First-principles data

compound  space group  theory  result
TiAu2  P6/mmm  optB86b-vdW  cell volume 50.79 Å³; number of atoms in the cell 3
silicon-I  -  SCC-DFTB (tight binding)  conventional cell volume (8 atoms) 162.7 Å³
orthorhombic Ba₅Pd₆  Cmmm, No. 65  r2SCAN meta-GGA  cell volume V 644.4 Å³; number of formula units Z 2; volume per atom 29.29 Å³
orthorhombic NbWCSi  Pmm2, No. 25  GGA-PBE  unit-cell volume (4 atoms) 54.90 Å³
trigonal HfSnS₂Se₂  P3m1, No. 156  PBE+D3(BJ)  cell volume 141.5 Å³; number of formula units Z 1
PtRu6CuAl8  Pmmm  DFT-LDA  cell volume V (Z = 1) 208.8 Å³; volume per atom 13.05 Å³
hexagonal Ti₂CuAg₃  P6̄m2, No. 187  MS1  cell volume 95.05 Å³; number of atoms in the cell 6; volume per atom 15.84 Å³
monoclinic Ga₂Al₂P₃Sb  Cm, No. 8  GAM  unit cell volume 366.6 Å³; number of atoms in the cell 16
tetragonal NbRu  -  GGA-PBE  volume of the conventional unit cell (2 atoms) 32.00 Å³
orthorhombic Cs₂NiP₂  Cmcm, No. 63  GGA-PBE  unit-cell volume 613.0 Å³; number of formula units Z 4
CuInSiTe3Se  P1  HSE06 hybrid DFT  unit cell volume 204.6 Å³; number of formula units Z 1
tetragonal Li₂NiPt₆Ga₃  I4/mmm, No. 139  GGA-PBEsol  unit-cell volume (Z = 2) 323.0 Å³; volume per atom 13.46 Å³